First-principles data

## triclinic Bi3W2SbO12 (P1)
r2SCAN results
modulus of rigidity (G): 44 GPa
elastic modulus: 105 GPa

## orthorhombic AgAl4 (Immm)
r2SCAN results
ρλ figure of merit along the worst transport axis: 8.50 ×10⁻¹⁶ Ω m²

## ZrPt8Al2 (Immm)
r2SCAN results
L*: 80
redness (a*): 0.00
CIE b*: 2
CIELAB chroma C*: 2

## CaAuCu4 (F-43m)
PET-MAD-S 1.6 (machine-learned potential) results
modulus of rigidity (Hill average): 37.80 GPa
Young's modulus (Voigt–Reuss–Hill average): 99.07 GPa
elastic constant C11: 130.4 GPa
elastic constant C12: 65.57 GPa
elastic constant C44: 41.86 GPa
Poisson's ratio νH in the Hill approximation: 0.311

## TlSe(100)/Ag2O3(110)
r²SCAN+rVV10 with HSE06 band edges results
VBO (film relative to the substrate): 1.60 eV
CBO (film relative to the substrate): 0.42 eV

## monoclinic Sm2Mo2C3 (C2/m)
r2SCAN results
bulk modulus K: 159 GPa

## orthorhombic HfTi2GeO8 (Immm)
DSH results
computed Eg: 4.41 eV

## orthorhombic La2MnRh4B4 (Fmmm)
r2SCAN results
modulus of rigidity (G): 85 GPa
elastic modulus: 215 GPa

## Rb3AlH6 (Fm-3m)
PET-OMat-S (machine-learned potential) results
lowest zone-center optical phonon frequency (negative if imaginary): 60.77 1/cm

## orthorhombic ZrRhPdAu (Pmmm)
r2SCAN results
bulk modulus K: 197 GPa

## orthorhombic YNiGa (Pnma)
r2SCAN results
Vzz(Y): 2.97 ×10²¹ V/m²
EFG asymmetry parameter η at the Y site: 0.72
Vzz(Ni): 3.85 ×10²¹ V/m²
EFG asymmetry parameter η at the Ni site: 0.38
magnitude of CQ(Ni): 15.1 MHz
frequency of the uppermost Ni NQR line: 7.72 MHz

## orthorhombic Ti7As2S2 (Imm2)
r2SCAN results
mean atoms-in-molecules (AIM) basin volume for Ti: 12.1 Å^3
mean atoms-in-molecules (AIM) basin volume for As: 22.6 Å^3
mean atoms-in-molecules (AIM) basin volume for S: 19.3 Å^3

## orthorhombic Bi2O2S (Pnnm)
LDA results
remark: doubtful
lowest zone-center optical phonon frequency (negative if imaginary): 16.18 1/cm

## monoclinic ZnBr3 (C2)
HSE12 results
lowest zone-center optical phonon frequency (negative if imaginary): 25.53 1/cm

## Rb2HfBr4Cl2 (C2/m)
HSE06 results
computed Eg: 4.35 eV

## hexagonal VS2 (P-6m2)
HSE06+D3(BJ) results
total magnetic moment per atom: 0.33 μ_B/atom

## rhombohedral Sr3ZnPtO6 (R-3c)
r2SCAN results
Fröhlich electron-phonon coupling parameter for holes: 3.83
hole polaron binding energy: 199 meV
polaron-renormalized hole effective mass: 5.1 m0
mean LO phonon frequency ωLO: 49 meV

## orthorhombic Sc3Rh2Ge3 (Cmcm)
Meep, on r²SCAN results
365 nm extinction ratio as a wire-grid polarizer: 30.2 dB
wire-grid transmission for the passed polarisation at 365 nm: 65 %

## rhombohedral Sr2ScWO6 (R-3)
r²SCAN+U results
hole effective mass in the ab plane: 3.3 m0
hole effective mass along c: 2.4 m0

## tetragonal CuN3 (I41/amd), external pressure of 2 GPa
r²SCAN+rVV10 results
computed Eg^dir: 1.002 eV
experimental value: CuN3 (I41/a) at ambient pressure: band gap = 4.17 eV

## tetragonal Ag3InF6 (P42/mcm)
r²SCAN+rVV10 results
computed Eg: 0.84 eV

## orthorhombic FeSiO3 (Pbca)
r²SCAN+D4 results
computed direct gap Eg^dir: 0.98 eV

## orthorhombic OsCu5 (Cmmm), constrained to the OsPt5 lattice
r2SCAN results
density of states N(E) averaged over approximately EF ± 0.2 eV: 0.843 states/eV per atom

## monoclinic IrPdZn4 (C2/m)
r2SCAN results
Vzz(Pd): -4.75 ×10²¹ V/m²
EFG asymmetry parameter η at the Pd site: 0.60
magnitude of CQ(Pd): 75.9 MHz
frequency of the uppermost Pd NQR line: 21.4 MHz

## rhombohedral YMg2Au4Zn (R-3m)
r2SCAN results
4d orbital population per Y atom (occupied states): 2.2
occupied Y 4d band centre relative to EF: -2.54 eV
5d orbital population per Au atom (occupied states): 9.7
occupied Au 5d band centre relative to EF: -5.02 eV
3d orbital population per Zn atom (occupied states): 10
occupied Zn 3d band centre relative to EF: -7.72 eV

## orthorhombic RbZnRhF6 (Imma)
r2SCAN results
V/N: 15.4 Å³/atom

## rhombohedral K4CdP2 (R-3m)
PBEsol results
V/N: 35.1 Å³/atom

## BaTi3Bi4 (Fmmm)
r²SCAN+rVV10 results
volume-normalized absorption cross section of a small nanosphere in water (400–700 nm): 15 μm²/μm³
volume-normalized absorption cross section of a small nanosphere in water (700–1350 nm): 3.5 μm²/μm³

## Na4IrSbO6 (C2)
r²SCAN shifted to the HSE06 gap results
direct absorption onset at α = 1 μm⁻¹: 3.43 eV
computed E_onset − Eg: 0.57 eV
direct absorption onset at α = 10 μm⁻¹: 3.88 eV
direct absorption coefficient at 589 nm: 0.00 per μm
ideal solar cell efficiency for a 0.5 μm thick absorber with direct absorption only: 1.7 %

## monoclinic Rb2CeCl4F2 (C2/m)
r²SCAN+rVV10 results
hole effective mass mh* at 19° to the [101] axis: 1.3 m0
b-axis hole effective mass: 8.9 m0
hole effective mass mh* at 19° to the [10−1] axis: 9.1 m0

## tetragonal ordered Mg0.2Hg0.4Cd0.4Te (I-4m2), gap: HSE06, wavelength: 193, period: 100, width: 30, height: 150
an index that was given by hand results
remark: with an index that was given by hand
extinction ratio of the wire-grid polarizer at 193 nm: 19.1 dB
TM transmittance of the wire grid at 193 nm: 28 %
193 nm refractive index (RI) of the film: 1.56
extinction coefficient k of the film at 193 nm: 1.86

## C15 ZrZn2 (Fd-3m), (110) surface, ending in half a plane of Zn over ZrZn
r2SCAN results
μ_loc (topmost Zr atoms): 0.62 μ_B